Calculated properties

| Formula | Space group | System | Theory | Result |
|---|---|---|---|---|
| calcium diselenite | Pbcn | temperature: 300 K | r²SCAN | frequency below which heat is carried (90%) 256 cm-1 |
| SnVO4 | I4_1md | temperature: 300 K | r2SCAN+U | frequency below which heat is carried (50%) 86 cm-1; frequency below which heat is carried (90%) 270 cm-1 |
| SrPtWO6 | P312 | temperature: 600 K | r²SCAN | frequency below which heat is carried (50%) 54 cm-1; frequency below which heat is carried (90%) 145 cm-1 |
| RbV5S8 | Cm | temperature: 600 K | r²SCAN | frequency below which heat is carried (50%) 54 cm-1; frequency below which heat is carried (90%) 149 cm-1 |
| Ag2MnCr2S6 | C2/m | at 300 K | r²SCAN | frequency below which heat is carried (50%) 103 cm-1; frequency below which heat is carried (90%) 191 cm-1 |
| GeB4O7 | Pmn2_1 | temperature: 600 K | r²SCAN | frequency below which heat is carried (50%) 93 cm-1; frequency below which heat is carried (90%) 547 cm-1 |
| cadmium chloride | R-3m | temperature: 300 K | r2SCAN+rVV10 | frequency below which heat is carried (50%) 41 cm-1; frequency below which heat is carried (90%) 108 cm-1 |
| Mg2FeO4 | Cmmm | temperature: 300 K | r2SCAN+U | frequency below which heat is carried (50%) 145 cm-1; frequency below which heat is carried (90%) 349 cm-1 |
| MgGaAlTe2Se2 | C2 | temperature: 300 K | r2SCAN+rVV10 | frequency below which heat is carried (50%) 36 cm-1; frequency below which heat is carried (90%) 79 cm-1 |
| NaGeSbO5 | C2/c | temperature: 300 K | r²SCAN | frequency below which heat is carried (50%) 57 cm-1; frequency below which heat is carried (90%) 264 cm-1 |